Computed values

When TmTa5B12 (space group P2/m) is calculated with DFT-r2SCAN, the conventional cell volume (18 atoms) is 169.0 Å³ and the volume per atom is 9.390 Å³.
We ran r2SCAN+rVV10 on YAl3N4 (space group Cm) and found that its conventional cell volume is 194.6 Å³ and its number of atoms in the cell is 16.
When C4H16B2N2 (space group P-1) is calculated with r2SCAN+rVV10, the conventional cell volume is 181.2 Å³ and the number of atoms in the cell is 24.
When Ba2NiAs2 (space group I4/mmm) is calculated with DFT-PBEsol, the conventional cell volume is 319.7 Å³ and the number of atoms in the cell is 10.
We ran DFT (LDA) on Pb2IrRhN2 (space group Pmmm) and found that its conventional cell volume is 107.5 Å³, its number of atoms in the cell is 6 and its volume per atom is 17.92 Å³.
When Mg3ErTe4 (space group Cmmm) is calculated with DFT-PBEsol, the conventional cell volume (16 atoms) is 434.8 Å³ and the volume per atom is 27.17 Å³.
We ran DFT-PBE on oldhamite (CaS) and found that its conventional cell volume is 186.2 Å³ and its number of formula units Z is 4.
We ran DFT-PBE on TaWMo2As4 (space group Pmm2) and found that its conventional cell volume is 266.9 Å³ and its number of formula units Z is 2.
When BiTaC2 (space group R3m) is calculated with PET-OMat-S+D3(BJ) (machine-learned potential), the conventional cell volume (hexagonal axes, 12 atoms) is 219.2 Å³.
When BaTe2 (space group I4/mcm) is calculated with optB88-vdW, the conventional cell volume (12 atoms) is 467.3 Å³.
When HgInAlTe4 (space group I-4) is calculated with DFT-r2SCAN, the conventional cell volume is 488.3 Å³ and the number of atoms in the cell is 14.
When Sn3GeC4 (space group Cm) is calculated with PET-OMat-S (machine-learned potential), the conventional cell volume (16 atoms) is 347.5 Å³.
We ran MS1 on Zr3C (space group P6322) and found that its conventional cell volume (8 atoms) is 152.5 Å³ and its volume per atom is 19.06 Å³.
When IrTi7 (space group Fm-3m) is calculated with SevenNet-l3i5 (machine-learned potential), the conventional cell volume (32 atoms) is 535.0 Å³ and the volume per atom is 16.72 Å³.
We ran DFT-HSE06 on PdSe2 (space group C2/c) and found that its conventional cell volume is 254.6 Å³, its number of formula units Z is 4 and its volume per atom is 21.22 Å³.
When K2Sc12Ge3PS11 (space group P1) is calculated with DFT-r2SCAN, the conventional cell volume (Z = 1) is 619.4 Å³ and the volume per atom is 21.36 Å³.